Calculated properties

CsCa(NO2)3 (R3) / DFT (r2SCAN) / average frequency weighted by the Cs partial VDOS: 61 cm⁻¹ / average frequency weighted by the Ca partial VDOS: 204 cm⁻¹ / average frequency weighted by the N partial VDOS: 688 cm⁻¹ / average frequency weighted by the O partial VDOS: 416 cm⁻¹
Ba3Pd2Sn2 (Pbcm) / DFT (r2SCAN) / DOS at the Fermi level (SOC included): 0.41 per eV per atom
LiSr2IO6 (C2/m) / DFT (r2SCAN) / shortest I–O bond length: 1.87 Å / shortest Li–O bond length: 2.10 Å / shortest Sr–O bond length: 2.58 Å
La4Sb3Te (Pmmm) / r2SCAN+rVV10 / modulus of rigidity (G): 33 GPa / Young's modulus (Y): 84 GPa
In3Al3As2Sb4 (P3m1) / DFT-PBEsol / formation energy: -0.12 eV atom⁻¹
double perovskite Ba2EuSbO6 / hybrid DFT (HSE06) / calculated Eg (direct): 3.69 eV
zircon-type ScVO4 (I41/amd), holes / r2SCAN+SOC / Seebeck coefficient S at T = 900 K and doping concentration 1e+18 cm⁻³: 835 μV/K / Seebeck coefficient S at T = 900 K and doping concentration 1e+19 cm⁻³: 637 μV/K / Seebeck coefficient S at T = 900 K and doping concentration 1e+20 cm⁻³: 440 μV/K / Seebeck coefficient S at T = 900 K and doping concentration 1e+21 cm⁻³: 250 μV/K
sulvanite Cu3NbS4, Mn at the Nb position (Mn_Nb) / r2SCAN with HSE06 band edges / zero-phonon line for hole capture in charge state -1: 1.78 eV / lattice reorganization energy λ (h⁺ capture, initial q = -1): 0.17 eV / mean phonon energy ħω for hole capture at q = -1: 35 meV / lower bound on the HR factor for hole capture at charge -1: 4.7 / classical activation barrier to radiationless hole capture at a centre of charge -1: 3.95 eV / luminescence peak if a centre of charge -1 captures a hole radiatively: 1.62 eV
ZnInGaO4 (R3m) / DFT (r2SCAN) / highest LO frequency of the IR-active modes: 664 cm⁻¹
SrAlNbO5 (C2/c), (1 0 -2) surface, 2 O termination above SrAlNbO / DFT (r2SCAN) / occupied surface-state energy relative to the VBM: 0.38 eV / azimuthally averaged tensile surface stress: -0.7 N/m
beta-VO(SO4) (Pnma), (1 0 0) surface, O (out of O3S) termination above O, V, O2S (out of O3S), O, O and O3S, from the bulk band edges / hybrid DFT (HSE06) / surface electron affinity (EA): 6.97 eV
YWF6 (Fm-3m), ε_biax = -0.5% in the (001) plane / DFT-PBEsol / electronic DOS in a window of about ±0.2 eV centered on the Fermi energy: 1.569 states/eV per atom / E(ε) − E(0): 0.898 meV atom⁻¹ / half-trace of the in-plane stress tensor (compression negative): -1.351 GPa
Mg3Fe2O7 (Cmc21) / r2SCAN+U / stiffness matrix element C44: 63.4 GPa / stiffness matrix element C55: 70.8 GPa / stiffness matrix element C66: 80.9 GPa
Hf2WIn (P4/mmm) / DFT (r2SCAN) / free-carrier plasma energy without interband screening: 4.06 eV / smallest eigenvalue of the unscreened plasma frequency tensor: 3.68 eV / ħω of the lowest plasmon: 16.98 eV / total solar absorptance of an opaque surface: 50 % / T_lum (film thickness 10 nm): 21 % / hyperbolic bandwidth: 0.00 eV
Y2Te5O13 (P-1) / r2SCAN+rVV10 / hole mass 9° off [101]: 1.3 mₑ / hole effective mass at 9° from the normal to the ac plane: 4.5 mₑ / hole mass 22° off [10−1]: 5.8 mₑ
a-Si0.84Ca0.09B0.07Ox / r2SCAN+rVV10 (remark: a learned potential made the glass) / dens.: 2.329 g/cm3 / Young's modulus (Y): 61.956 GPa / mean cation coordination number: 4.087 / mean nearest-neighbour bond distance: 1.702 Å / formation energy relative to the pure elements: -2.976 eV atom⁻¹
MgCd2S2Te (P3m1), external pressure of 1.5 GPa / DFT-PBEsol / softest optical mode frequency at q = 0 (negative if unstable): 27.49 cm⁻¹
Zn in place of Ge or Si at the interface of Si0.75Ge0.25 on Si(001), 1.69×10¹⁴ per cm² / DFT (r2SCAN) (remark: the alloy is an ordered stand-in) / energy of segregation from the silicon interior to the interface: -0.24 eV / segregation energy from bulk Si0.75Ge0.25: 0.04 eV / partitioning energy (bulk Si0.75Ge0.25 minus bulk Si): -0.28 eV
half-Heusler HfCoBi / PBEsol+DMFT / largest local d moment surviving at long times in the paramagnet: 0.000 μ_B / instantaneous d-shell moment (maximum over sites): 1.342 μ_B
C7H5Cl2NO2 (P-1) / DFT (LDA) (remark: doubtful) / directional harmonic mean hole mass ⟨1/mh*⟩⁻¹: 4.011 mₑ
alpha-VO(TeO3) (P21/c) / r2SCAN+U / magnetic moment: 0.17 μ_B/atom
amorphous Ge29Ga6Te65 / r2SCAN+D3 (remark: a learned potential made the glass) / energy of formation (E_form): 0.008 eV atom⁻¹
HgI2 on SnS / HSE06 with r2SCAN's spin-orbit shift / calculated energy gap of SnS: 2.126 eV / calculated energy gap of HgI2: 2.560 eV
SrCu2GaSn (Imm2) / DFT (r2SCAN) / softest optical mode frequency at q = 0 (negative if unstable): 70.59 cm⁻¹